First-principles data

Formula; Method; Calculated excess of the least direct gap over the band gap in GLLB-SC [eV]
schiavinatoite (NbBO4); GLLB-SC; 0.02